When Cs2EuAt4 [No. 139] is calculated with r2SCAN+rVV10, the hull distance is 55 meV/atom, the crystal density is 5.22 g/cm3 and the formation energy with SOC is -1.430 eV/atom. We ran r2SCAN+rVV10 on Cs2PuBr4Cl2 [No. 12] and found that its hull distance is 6 meV/atom, its cohesive energy is 3.58 eV/atom, its crystal density is 4.79 g/cm3 and its formation energy with SOC is -2.059 eV/atom. When Ca2MnTaO6 (calcium manganese tantalum oxide) [No. 11] is calculated with r2SCAN+U, the hull distance is 13 meV/atom, the crystal density is 5.80 g/cm3 and the formation energy with SOC is -3.079 eV/atom. When CaMn0.5Ta0.5O3 (alloy, orthorhombic perovskite, Pnma) is measured, the density is 5.811 g/cm³ (X-ray density). We ran r2SCAN on Cs3TcF7 (cesium technetium fluoride) [No. 127] and found that its hull distance is 0.0 meV/atom, its cohesive energy is 4.19 eV/atom and its crystal density is 4.59 g/cm3. We ran r2SCAN on SrEuTcH6 (strontium europium technetium hydride) [No. 216] and found that its hull distance is 0.0 meV/atom, its cohesive energy is 3.24 eV/atom and its crystal density is 5.30 g/cm3. We ran r2SCAN+rVV10 on Rb4(O2)Br3 [No. 15] and found that its hull distance is 42 meV/atom, its cohesive energy is 3.11 eV/atom and its crystal density is 3.39 g/cm3. We ran r2SCAN+rVV10 on SrTb2Se4 (strontium terbium selenide) [No. 62] (remark: 4f levels left out) and found that its hull distance is 0.0 meV/atom and its crystal density is 6.20 g/cm3. Experiment gives it a density of 6.14 g/cm³ (CaFe2O4 type, X-ray density). When TlSr2YCu2O7 [No. 123] is calculated with r2SCAN, the hull distance is 0.0 meV/atom, the cohesive energy is 4.99 eV/atom, the crystal density is 6.82 g/cm3 and the formation energy with SOC is -2.098 eV/atom. We ran r2SCAN on K4GeO4 [No. 2] and found that its hull distance is 0.0 meV/atom, its cohesive energy is 3.89 eV/atom and its crystal density is 2.95 g/cm3. When PbO2 [P21/m] is calculated with r2SCAN+rVV10, the hull distance is 147 meV/atom, the cohesive energy is 3.82 eV/atom, the crystal density is 7.85 g/cm3 and the formation energy with SOC is -0.799 eV/atom. Experimentally, PbO2 (P42/mnm) has a cohesive energy of 970.7 kJ/mol (298.15 K, atomisation enthalpy at 298 K) and a density of 9.37 g/cm³ (298 K). Experimentally, PbO2 (plattnerite, P42/mnm) has a formation enthalpy of -277.4 kJ/mol (298.15 K). When UFeH6 (uranium iron hydride) [No. 12] is calculated with r2SCAN, the hull distance is 0.0 meV/atom, the cohesive energy is 3.26 eV/atom, the crystal density is 8.55 g/cm3 and the formation energy with SOC is -0.243 eV/atom. When Rb2BaNp2S7 [I4/mmm] is calculated with r2SCAN+rVV10, the hull distance is 96 meV/atom, the cohesive energy is 4.62 eV/atom, the crystal density is 4.70 g/cm3 and the formation energy with SOC is -1.677 eV/atom. We ran r2SCAN+U+rVV10 on CsFeI4 (cesium iron iodide) [No. 68] and found that its hull distance is 70 meV/atom, its crystal density is 3.94 g/cm3 and its formation energy with SOC is -0.764 eV/atom. When Sr2SnSe3 (strontium tin selenide) [No. 71] is calculated with r2SCAN+rVV10, the hull distance is 38 meV/atom, the cohesive energy is 4.29 eV/atom, the crystal density is 4.99 g/cm3 and the formation energy with SOC is -1.708 eV/atom. We ran r2SCAN on K2(N3)Br [No. 127] and found that its hull distance is 13 meV/atom, its cohesive energy is 3.68 eV/atom and its crystal density is 2.59 g/cm3. We ran r2SCAN+U on Sr2Cu2TeO6Br2 [No. 14] and found that its hull distance is 0.0 meV/atom, its crystal density is 4.93 g/cm3 and its formation energy with SOC is -1.773 eV/atom.